First-principles data

formula  space group  method  remark  result
Ta2Rh9Zn  P4/mmm  DFT (r2SCAN)  -  cell volume V (Z = 1) 170.5 Å³
gallium tantalate  P1, no. 1  hybrid DFT (HSE06)  -  cell volume V 258.1 Å³; number of atoms in the cell 24; volume per atom 10.76 Å³
Br₇Cs₆S₃  P2, no. 3  r2SCAN+rVV10  -  cell volume 1163 Å³; number of atoms in the cell 32
BiCuP₂Te₆  R3̄, no. 148  r2SCAN+rVV10  -  cell volume (hexagonal axes) 1844 Å³; number of formula units Z 6
HfRhPdSn  F-43m  DFT-PBEsol  -  unit cell volume 271.3 Å³; number of atoms in the cell 16
rock-salt europium monoxide  -  DFT (LDA)  -  unit cell volume 117.9 Å³; number of atoms in the cell 8; volume per atom 14.74 Å³
Br₃CsNb  P6̄m2, no. 187  r2SCAN+rVV10  -  unit cell volume (Z = 2) 313.0 Å³
Pb2FeSbO6  Fm-3m  DFT (r2SCAN)  not the ground state  unit cell volume (Z = 4) 509.0 Å³
IrK₂Sr  P3̄m1, no. 164  DFT (r2SCAN)  -  volume of the unit cell (8 atoms) 404.5 Å³
S₄Sn₃Zn  R3̄m, no. 166  PET-MAD-S 1.6 (machine-learned potential)  -  cell volume V (hexagonal axes, Z = 3) 534.5 Å³; volume per atom 22.27 Å³
BiHf23O48  Imm2  DFT (r2SCAN)  -  volume of the unit cell 3231 Å³; number of formula units Z 4
Pd3Ag  Cmmm  DFT-PBEsol  -  volume of the unit cell 119.9 Å³; number of formula units Z 2
Cd₅PbSSe₅  R3, no. 146  r2SCAN0  -  unit cell volume (hexagonal axes, 36 atoms) 1058 Å³
CaO₈P₂SrV  P1̄, no. 2  r2SCAN+U  -  unit cell volume (Z = 2) 331.2 Å³
Ca₂O₂Se₂Sn  C2/m, no. 12  DFT (r2SCAN)  -  cell volume V 274.5 Å³; number of formula units Z 2; volume per atom 19.61 Å³
layered LiO₂Ti  -  MACE-MPA-0 (machine-learned potential)  -  unit cell volume (hexagonal axes, Z = 3) 112.5 Å³